Computed values

Q: What does SevenNet-l3i5 (machine-learned potential) give for Cu2InGaO4 (R-3m)?
A: The cell volume (hexagonal axes) is 612.1 Å³, the number of formula units Z is 6 and the volume per atom is 12.75 Å³.

Task: estimate the r²SCAN result for AlCdCuS3 (Cm).
Answer: cell volume (Z = 2) 245.5 Å³ and volume per atom 20.46 Å³

Q: What does SevenNet-l3i5 (machine-learned potential) give for SnHfSi2O8 (I-4m2)?
A: The cell volume (24 atoms) is 263.9 Å³.

Q: What does r²SCAN give for Ir3Rh2Sr2B4 (Fmmm)?
A: The cell volume is 630.5 Å³, the number of formula units Z is 4 and the volume per atom is 14.33 Å³.